With PBE, we obtain for CsCl-type MnZn a volume of the unit cell (2 atoms) of 27.70 Å³.
Calculations on rock-salt LaS [Fm-3m] with PW91 yield a volume of the unit cell (Z = 4) of 206.0 Å³.